First-principles data

crystal  space group  system  theory  remark  result
Ta$_2$Se  C2/m  -  DFT (r2SCAN)  -  modulus of rigidity 69 GPa; Young modulus 179 GPa
Co$_2$Pd  Fd-3m  -  DFT (r2SCAN)  -  L* 81; CIE 1976 a* coordinate -1; b* coordinate in CIELAB colour space 0.00; C* (CIELAB color) 1
Hf$_3$CoBi  P2$_1$/m  -  DFT (r2SCAN)  -  cell volume per atom 20.8 Å³/atom
ScIn(AsO$_4$)$_2$  I-4m2  -  DFT (r2SCAN)  -  pressure derivative of the band gap 47.0 meV/GPa; calculated volumetric deformation potential of the energy gap -7.13 eV; calculated slope of the minimum direct gap vs. ln(V/V$_0$) -6.99 eV; B 152 GPa
HfTa$_2$Ga$_2$  P4/mbm  -  DFT (r2SCAN)  -  unscreened free-electron (Drude) plasma energy 4.32 eV; minimum unscreened ħω_p over polarizations 3.25 eV; first (lowest) plasmon energy 19.28 eV; solar absorptance α$_s$ (opaque) 48 %; VLT (10 nm film) 30 %; hyperbolic bandwidth 0.00 eV
SrScRh$_6$B$_4$  Pmmm  -  DFT (r2SCAN)  -  orbital-resolved DOS at E$_F$ for Sr 4d (eV⁻¹ per Sr atom) 0.27; orbital-resolved DOS at E$_F$ for Sc 3d (eV⁻¹ per Sc atom) 0.75; orbital-resolved DOS at E$_F$ for Rh 4d (eV⁻¹ per Rh atom) 0.25; orbital-resolved DOS at E$_F$ for B 2p (eV⁻¹ per B atom) 0.13
Ca$_{15}$Ge$_8$SiO$_{32}$  P1  V$_{\mathrm{Ge}}^{0}$, Ge-rich conditions  DFT (r2SCAN)  -  formation enthalpy -0.27 eV
CsMnBr$_3$ (caesium manganese bromide)  P6$_3$/mmc  T = 300 K  r2SCAN+U+rVV10  -  percentage ratio of third-order to harmonic forces under classical thermal sampling 26; 4ph percentage of the scattering rate of heat-carrying modes 21; coherences' conductivity κ$_C$ as a percentage of total lattice thermal conductivity 15
La$_5$Ge$_2$C$_2$(1 2 0)  Pnma  -  r2SCAN+rVV10  perhaps lowered by a distortion  γ$_{surf}$ 0.99 J/m^2
Sc$_2$AuSn  P2$_1$/m  -  DFT (r2SCAN)  -  modulus of rigidity 39.2 GPa; Young modulus 102 GPa; Poisson's ratio 0.30; density 7.64 g/cm3; B 83.7 GPa; universal anisotropy index A^U 1.8
MnPtSb  F-43m  -  the RPA on formation and cohesion (on r2SCAN's orbitals)  from α-Mn  RPA formation energy -0.555 eV per atom
Nb$_5$Rh$_4$Cu  P4/mmm  -  DFT (r2SCAN)  -  E$_f$ -0.33 eV per atom